When ZrIrP (Pnma, #62) is calculated with r2SCAN, the Fermi-level density of states g(E_F) in the presence of SOC is 0.14 per eV per atom and the SOC-corrected cohesive energy is 6.37 eV/atom.
We ran r2SCAN+rVV10 and r2SCAN on CAs2O5 (P1, #1) (remark: signs depend on the cell's orientation) and found that its piezoelectric tensor component e31 is -0.10 C m⁻², its piezoelectric tensor component e32 is -0.03 C m⁻², its piezoelectric tensor component e33 is -0.04 C m⁻², its piezoelectric tensor component e34 is 0.29 C m⁻², its piezoelectric tensor component e35 is -0.34 C m⁻² and its piezoelectric tensor component e36 is -0.01 C m⁻².
We ran r2SCAN on MgRh3B (Imm2, #44) and found that its spectral extent of optical hyperbolicity is 0.00 eV and its average interband dielectric loss factor ε″ over the 800–2500 nm band is 43.
We ran r2SCAN+rVV10 on BiScS2 (C2/c, #15) and found that its ε_2 at 0.5 eV excluding the intraband (Drude) term is 0.26, its ε_2 at 0.75 eV excluding the intraband (Drude) term is 0.11, its ε_2 at 1 eV excluding the intraband (Drude) term is 0.43, its ε_2 at 1.25 eV excluding the intraband (Drude) term is 1.8, its ε_2 at 1.5 eV excluding the intraband (Drude) term is 2.9 and its ε_2 at 2 eV excluding the intraband (Drude) term is 8.2.
When BaMnPoO6 (P312, #149) is calculated with r2SCAN, the energy above hull (E_hull) is 47 meV/atom, the cohesion energy is 4.51 eV/atom, the mass per unit volume is 5.94 g/cm³ and the ΔE_f with SOC is -1.710 eV/atom.
When As2S2Se (R-3m) (-0.75% biaxial strain in the (0001) plane) is calculated with SOGGA, the harmonic average of the effective mass of holes over crystal directions is 0.544 m0.
We ran r2SCAN on Sr2Ru2Ge2N (C2/m, #12) and found that its CIELAB lightness L* is 73, its CIE a* is 0.00, its yellowness (b*) is 2 and its chroma C* is 2.
We ran r2SCAN+rVV10 on cesium silver bismuth bromide (Fm-3m, #225) and found that its energy above hull (E_hull) is 0.0 meV/atom, its cohesion energy is 2.92 eV/atom, its mass per unit volume is 4.97 g/cm³ and its ΔE_f with SOC is -1.265 eV/atom.